{"formula": "SnGeTe2", "sg": "R-3m", "xc": "DFT (PBEsol)", "formation energy [eV per atom]": -0.2}